Computed values

vdW-DF2 predicts that monoclinic InAu₄Ag₂ (Cm) has a conventional cell volume (14 atoms) of 297.4 Å³.
r2SCAN meta-GGA predicts that orthorhombic V₂SeS (Pmc2₁) has a conventional cell volume (8 atoms) of 119.1 Å³.
mBEEF predicts that InBiS2 (R-3m) has a conventional cell volume (hexagonal axes) of 320.5 Å³ and a number of atoms in the cell of 12.
MACE-MPA-0 (machine-learned potential) predicts that orthorhombic disilicon dinitride oxide (Cmc2₁) has a conventional cell volume (20 atoms) of 243.9 Å³.
HSE06 hybrid DFT gives orthorhombic CdLi₂O₂ (Fdd2) a conventional cell volume (Z = 8) of 436.0 Å³.
DFT-LDA predicts that hexagonal neon (P6₃/mmc) has a conventional cell volume of 28.22 Å³ and a number of atoms in the cell of 2.
r²SCAN+rVV10 predicts that Nd5GaTe4 (I4/m) has a conventional cell volume of 624.2 Å³ and a number of atoms in the cell of 20.
r2SCAN meta-GGA predicts that hexagonal AuCaSb (P6₃/mmc) has a conventional cell volume of 153.8 Å³ and a number of atoms in the cell of 6.
PET-OMAD-S (machine-learned potential) gives orthorhombic Ag₃Au (Pmm2) a conventional cell volume of 66.77 Å³, a number of atoms in the cell of 4 and a volume per atom of 16.69 Å³.
r2SCAN meta-GGA predicts that trigonal SnGeC (P3̄m1) has a conventional cell volume of 403.6 Å³, a number of formula units Z of 6 and a volume per atom of 22.42 Å³.
r²SCAN+U gives triclinic V₂AlScO₆ (P1) a conventional cell volume of 101.3 Å³, a number of atoms in the cell of 10 and a volume per atom of 10.13 Å³.
BEEF-vdW predicts that trigonal MoCr₂Se₄Te₂ (P3m1) (remark: not the ground state; doubtful) has a conventional cell volume of 208.6 Å³, a number of atoms in the cell of 9 and a volume per atom of 23.18 Å³.
DFT (PBEsol) predicts that tetragonal SnCuAg (I4mm) has a conventional cell volume of 103.5 Å³ and a number of formula units Z of 2.
r2SCAN meta-GGA predicts that monoclinic Ga₂Bi₂BaO₇ (C2) has a conventional cell volume of 428.9 Å³ and a number of atoms in the cell of 24.
r2SCAN meta-GGA predicts that rhombohedral Lu₄Ba₃O₉ (R3) has a conventional cell volume (hexagonal axes, 48 atoms) of 775.1 Å³.
Stillinger-Weber (force field) predicts that trigonal Cd₆S₅Se (P3m1) has a conventional cell volume of 303.5 Å³ and a number of atoms in the cell of 12.
r2SCAN meta-GGA predicts that orthorhombic GaFeGe (Fddd) has a conventional cell volume of 699.4 Å³ and a number of atoms in the cell of 48.
HSE06 hybrid DFT predicts that Mg2Pd2Al (Immm) has a conventional cell volume (10 atoms) of 174.7 Å³.
OFR2 gives trigonal Pd₂Pt (P3̄m1) a conventional cell volume of 44.26 Å³ and a number of atoms in the cell of 3.
r2SCAN meta-GGA predicts that rhombohedral ZrIn₃Y₃Te₈ (R3̄m) has a conventional cell volume (hexagonal axes, 45 atoms) of 1572 Å³ and a volume per atom of 34.93 Å³.
HSE06 hybrid DFT predicts that tetragonal AlCu₂BS₄ (I4̄) has a conventional cell volume (Z = 2) of 261.8 Å³ and a volume per atom of 16.36 Å³.
SevenNet-l3i5 (machine-learned potential) gives trigonal BiSnAg₂ (P3m1) a conventional cell volume of 398.2 Å³ and a number of atoms in the cell of 16.
r2SCAN meta-GGA gives orthorhombic AlIn₃As₃Sb (Amm2) a conventional cell volume of 458.2 Å³ and a number of formula units Z of 2.
rev-vdW-DF2 gives hexagonal gallium telluride a conventional cell volume (8 atoms) of 246.1 Å³.
DFT (PBEsol) gives triclinic Sn₂GeSiO₈ (P1̄) a conventional cell volume of 123.5 Å³ and a number of atoms in the cell of 12.
DFT (PBEsol) gives rhombohedral PbMgSSe (R3m) a conventional cell volume (hexagonal axes) of 280.8 Å³ and a number of formula units Z of 3.
r²SCAN+rVV10 gives orthorhombic Ag₂NO₃Cl (Pnma) a conventional cell volume of 402.9 Å³ and a number of atoms in the cell of 28.
DFT (PBE) predicts that rhombohedral AlInSc₂O₆ (R3) has a conventional cell volume (hexagonal axes) of 338.4 Å³ and a number of formula units Z of 3.
r2SCAN meta-GGA gives tetragonal Mn₂PrSi₂ (I4/mmm) a conventional cell volume of 180.5 Å³, a number of atoms in the cell of 10 and a volume per atom of 18.05 Å³.
r²SCAN+SOC predicts that monoclinic In₃SeS (P2/m) has a conventional cell volume (10 atoms) of 259.5 Å³.
r2SCAN meta-GGA gives orthorhombic RuZrSc₂ (Immm) a conventional cell volume (8 atoms) of 160.3 Å³.
r2SCAN meta-GGA predicts that cubic Ga₄Rh₄La₃ (I4̄3m) has a conventional cell volume of 455.4 Å³ and a number of formula units Z of 2.